According to r²SCAN+rVV10, Au2Sn3S4 (R-3m) has a magnetic moment of 0.00 μB/formula unit.
According to r²SCAN+U, LiVTc2O6 (P1) has a magnetic moment of 0.00 μB/formula unit.
According to DFT-r2SCAN, MnCo5Ga4 (C2/m) has a magnetic moment of 0.00 μB/formula unit.
At the B3PW91 level, Gd3RbNa2S6 (C2/m) (remark: another spin order may be lower) shows a magnetic moment of 21.0 μB/formula unit.
According to DFT-HSE06, MgNiO2 (R-3m) (remark: other calculations of this phase find no net moment) has a magnetic moment of 2.0 μB/formula unit.
At the DFT-r2SCAN level, Au2Al3 (R-3m) shows a magnetic moment of 0.00 μB/formula unit.
According to LAK, MnFeAlAs (P21) (remark: another spin order may be lower) has a magnetic moment of 4.47 μB/formula unit.
According to DFT-PBEsol, Na6CdS4 (P63mc) has a magnetic moment of 0.00 μB/formula unit.